| Formula | Space group | System | lab value | Method | Remark | Result |
|---|---|---|---|---|---|---|
| trigonal KGeIO6 | P312, #149 | - | - | r2SCAN shifted to the HSE06 gap | - | refractive index at long wavelengths 1.73; electronic permittivity 2.99; refractive index at 589 nm 1.75; birefringence at long wavelengths 0.068; birefringence at 589 nm 0.074; Abbe number 43 |
| tetragonal LiHg2AlSe4 | I-4, #82 | - | - | PBEsol | - | elastic constant C13 36.93 GPa; elastic constant C33 57.37 GPa; elastic constant C44 20.06 GPa; Poisson's ratio (Hill average) 0.341; longitudinal speed of sound in a polycrystal 3.257 km/s; transverse speed of sound in a polycrystal 1.600 km/s |
| tetragonal ordered MgSn0.5Si0.5N2 | I-42m, #121 | under 3 GPa pressure | - | EV93 | - | theoretical smallest direct gap 2.351 eV |
| ZnSe2O5 | Pbcn | O vacancy, site 8d at 0.2 0.21 0.16 | - | r2SCAN with HSE06 band edges | further charges may be stable | zero phonon line (electron capture at charge +1) 2.67 eV; relaxation energy (electron capture at charge +1) 0.76 eV; mean phonon energy (electron capture at charge +1) 67 meV; lower bound on the Huang Rhys factor (electron capture at charge +1) 11.5; classical barrier to nonradiative capture (electron capture at charge +1) 1.19 eV; emission peak if radiative (electron capture at charge +1) 1.91 eV |
| trigonal AlAsO4 | P3121, #152 | - | - | PBEsol | without LO-TO splitting | highest zone-center phonon frequency 992 cm-1 |
| tetragonal La2Rh4SnSb3 | P-4m2, #115 | 121Sb Mössbauer effect | - | r2SCAN | - | mean isomer shift against InSb 2.05 mm/s |
| orthorhombic Bi2ZrO5 | Pnma, #62 | - | - | r2SCAN | - | energy above hull 53 meV/atom; cohesive energy 5.21 eV/atom; density 9.16 g/cm³; formation energy with spin-orbit coupling -2.034 eV/atom |
| monoclinic TaWMoSe6 | Cm, #8 | nanosheet, 2 layers thick | - | rVV10 | - | cleavage energy 0.52 J/m2 |
| BiInSe2 | R3m | electrons | - | r2SCAN + SOC | The undoped crystal's own electrons and holes change the coefficient by 10 μV/K or more up to 10¹⁸ per cm³ at 300 K, up to 10¹⁹ at 600 K and up to 10²⁰ at 900 K, and the second set's often at heavier doping and lower temperature too. Those values, of which some even have their sign reversed, hang on the gap, and on giving electrons and holes the same relaxation time. r2SCAN usually makes a gap too narrow. HSE06 gives these bands a gap of 0.20 eV | highest power factor over relaxation time (300 K) 11 ×10¹⁰ W/(m K² s); highest power factor over relaxation time (600 K) 38 ×10¹⁰ W/(m K² s); highest power factor over relaxation time (900 K) 68 ×10¹⁰ W/(m K² s) |
| distorted 1T-NbTe2 | - | - | density 7.6 g/cm³ | r2SCAN+rVV10 | - | shear modulus 26.1 GPa; Young's modulus 64.6 GPa; Poisson ratio 0.24; density 7.23 g/cm³; hydrostatic bulk modulus 37.5 GPa; universal anisotropy index 1.9 |
| Mg6TiO8 | Fm-3m | interstitial Mg | - | r2SCAN with HSE06 band edges | further charges may be stable | emission width at 300 K (hole capture at charge +1) 0.68 eV |
| YBr4 | C2/m | - | - | r2SCAN+rVV10 | - | electron mass within layers 2.0 m_e; electron density of states mass 4.8 m_e; effective density of conduction states at 300 K 2.6e+20 per cm³; distance to the next conduction band 1.26 eV; hole mass 15 m_e; hole mass within layers 18 m_e |
| tetragonal Ba2Al | I4/mmm, #139 | - | - | PBEsol | - | lowest optical phonon at the zone centre (negative if imaginary) 67.60 cm⁻¹; resistivity from phonons at 300 K (in the basal plane) 30.28 μΩ cm; resistivity from phonons at 300 K (along c) 84.45 μΩ cm; electron-phonon coupling constant λ 0.485; electrons' mean free path at 300 K 6.263 nm |
| orthorhombic NaBaMn4As4 | Cmmm, #65 | - | - | r2SCAN | - | largest atomic moment 3.84 μB; magnetisation 0.00 T; size of the spin polarisation at Fermi level 0.00 %; lead of parallel spins over the best other order -334 meV per magnetic atom |
| monoclinic Mg3In2Cl8 | C2/m, #12 | - | - | r2SCAN+rVV10 | - | energy above hull 38 meV/atom; cohesive energy 3.45 eV/atom; density 2.79 g/cm³ |
| monoclinic Ba2Ir3O8 | C2/m, #12 | - | - | Meep, on r2SCAN with the gap of HSE06 | - | wire-grid extinction ratio at 248 nm 13.3 dB; wire-grid transmittance at 248 nm 61 % |
| ZnTa2O6 | Pbcn | at 300 K | - | r2SCAN | - | cubic forces at classical thermal displacements percent of harmonic 14; four phonon percent of heat carrying phonons scattering 9; tunnelling percent of conductivity 20 |
| orthorhombic ZrGe | Pnma, #62 | Cu in dilute solid solution | - | r2SCAN | - | heat of solution of Cu 0.38 eV; heat of solution of Cu at saturation 0.55 eV; change of volume by one atom of Cu -1.9 Å³; excess of the heat at saturation over that from the element 0.16 eV |
| triclinic LaCuW2O8 | P-1, #2 | - | - | r2SCAN | - | rms displacement along one axis at 298 K (La) 0.078 Å; rms displacement along one axis at 298 K (Cu) 0.121 Å; rms displacement along one axis at 298 K (W) 0.071 Å; rms displacement along one axis at 298 K (O) 0.097 Å |
| orthorhombic BaSbO2At | Cmcm, #63 | - | - | HSE06 | - | theoretical band gap 3.42 eV |
| triclinic C16H30N4O2S2 | P-1, #2 | - | - | r2SCAN+rVV10 | - | formation energy -0.21 eV/atom |
| monoclinic CdIn2NpCl8 | P2/m, #10 | - | - | r2SCAN+rVV10 shifted to the HSE06 gap | - | refractive index at 589 nm (along b) 2.05; refractive index at 589 nm (nearly perpendicular to the ab plane) 2.09; refractive index at 589 nm (at 3° from a) 2.39 |
| orthorhombic ordered In0.2Al0.8Sb | Imm2, #44 | - | - | r2SCAN+D4 | - | hole mass (harmonic mean over directions) 0.201 m_e; median energy of the optical transitions 3.812 eV |
| lisiguangite (BiCuPtS3) | - | Pt on the Bi site (Pt(Bi)) | - | r2SCAN with HSE06 band edges | further charges may be stable | unpaired electrons (charge 0) 1; unpaired electrons (charge -1) 0.00 |